First-principles data

Formula & Symmetry & Functional & Theoretical difference between the minimum direct gap and the fundamental gap with the optimally tuned hybrid functional [eV] \\
\hline
Cs3GaO3 & C2/m & an optimally tuned hybrid (PBE-based, with a spin-orbit correction) & 0.00 \\